Calculated properties

With r2SCAN+rVV10, we obtain for Li2NiF6 [P4_2/mnm, No. 136] a unit cell volume (18 atoms) of 173.9 Å³.
With GAM, we obtain for IrCuAl2 [P4/mmm, No. 123] a unit-cell volume (Z = 1) of 53.83 Å³.